ordered Mg0.5Zn0.5Se (Pna2_1, orthorhombic), light: 405, lifetime: 1, gap: HSE06, bands: semilocal; HSE06, with r²SCAN's spin-orbit correction; calculated bandgap of the PV cell absorber: 2.92 eV
cesium tetrathiomolybdate (Pnma, orthorhombic), light: 405, lifetime: 1, gap: G0W0, bands: semilocal; G0W0@r²SCAN, with r²SCAN's spin-orbit correction; calculated bandgap of the PV cell absorber: 3.36 eV
Bi2LiCl7 (P-1, triclinic); HSE06, with r²SCAN's spin-orbit correction; calculated bandgap of the PV cell absorber: 3.30 eV